Computed values

r²SCAN and r²SCAN+rVV10 predicts that Ba2YTaS6 in Fm-3m (remark: has imaginary modes) has an electronic permittivity of 8.14, a refractive index of 2.85, a birefringence of 0.000, a reflectance below the gap of 0.231, an electronic polarisability of 42.9 Å³ per formula unit and a highest polar longitudinal frequency of 426 cm-1. r²SCAN and r²SCAN+rVV10 predicts that CuIn3P2Te2 in P-4m2 has an electronic permittivity of 11.3, an ionic permittivity of 2.54, a refractive index of 3.37, a birefringence of 0.066, a reflectance below the gap of 0.294 and an electronic polarisability of 40.8 Å³ per formula unit. r²SCAN+U and HSE06 gives Pb4Fe3O8Cl in P4/mmm (remark: has imaginary modes) an electronic permittivity of 6.01, a refractive index of 2.45, a birefringence of 0.051, a reflectance below the gap of 0.177, an electronic polarisability of 35.3 Å³ per formula unit and a highest polar longitudinal frequency of 692 cm-1. r²SCAN and HSE06 gives Y3NiAlS7 in P63 an electronic permittivity of 6.32, an ionic permittivity of 8.35, a refractive index of 2.51, a birefringence of 0.040, a reflectance below the gap of 0.186 and an electronic polarisability of 37.3 Å³ per formula unit.